Computed values

La3SbO3 (C2/c), temperature: 300 | Boltzmann equation in PET-MAD, on a structure that the potential relaxed and DFT didn't | orientationally averaged κph at room temperature from the BTE with MLIP force constants 2.90 W/(m·K) | largest eigenvalue of the κl tensor at room temperature (MLIP + BTE) 3.71 W/(m·K) | lowest directional lattice thermal conductivity at room temperature from the Boltzmann transport equation with a machine-learning interatomic potential 1.55 W/(m·K) | κL,max/κL,min at room temperature (MLIP, BTE) 2.40 | mean lattice contribution to the thermal conductivity at room temperature with all elements monoisotopic (Boltzmann equation, machine-learnt potential) 2.91 W/(m·K) | average fractional linewidth Γ/ω at room temperature from the phonon BTE with an ML potential 1.79 %
Li3VO4 (I-42m), temperature: 300 | Boltzmann equation in PET-MAD, on a structure that the potential relaxed and DFT didn't | orientationally averaged κph at room temperature from the BTE with MLIP force constants 15.24 W/(m·K) | largest eigenvalue of the κl tensor at room temperature (MLIP + BTE) 15.86 W/(m·K) | lowest directional lattice thermal conductivity at room temperature from the Boltzmann transport equation with a machine-learning interatomic potential 14.00 W/(m·K) | κL,max/κL,min at room temperature (MLIP, BTE) 1.13 | mean lattice contribution to the thermal conductivity at room temperature with all elements monoisotopic (Boltzmann equation, machine-learnt potential) 15.38 W/(m·K) | average fractional linewidth Γ/ω at room temperature from the phonon BTE with an ML potential 1.31 %
MgV3O7 (Pnma), temperature: 300, grain: 20 | Boltzmann equation in PET-OMat, on a structure that the potential relaxed and DFT didn't (remark: without scattering by spins) | orientationally averaged κph at room temperature from the BTE with MLIP force constants 3.37 W/(m·K) | largest eigenvalue of the κl tensor at room temperature (MLIP + BTE) 4.28 W/(m·K) | lowest directional lattice thermal conductivity at room temperature from the Boltzmann transport equation with a machine-learning interatomic potential 2.52 W/(m·K) | κL,max/κL,min at room temperature (MLIP, BTE) 1.69 | mean lattice contribution to the thermal conductivity at room temperature with all elements monoisotopic (Boltzmann equation, machine-learnt potential) 3.38 W/(m·K) | lattice thermal conductivity along the a axis at room temperature from the Boltzmann transport equation with a machine learning interatomic potential 2.52 W/(m·K)